First-principles data

| Crystal | Space group | Functional | Result |
|---|---|---|---|
| V$_{5}$AuC$_{2}$ | Immm | BEEF-vdW | unit-cell volume (16 atoms) 190.7 Å³ |
| C17H10AgF5N4O2 | P-1 | r2SCAN+rVV10 | unit cell volume (78 atoms) 799.5 Å³ |
| Sr$_{7}$Sc$_{2}$Hf$_{4}$V$_{2}$As$_{2}$O$_{17}$ | I4/mmm | r2SCAN | unit-cell volume 1021 Å³; number of formula units Z 2 |
| W$_{2}$IrPt | P4/mmm | PBEsol | unit cell volume (4 atoms) 59.58 Å³ |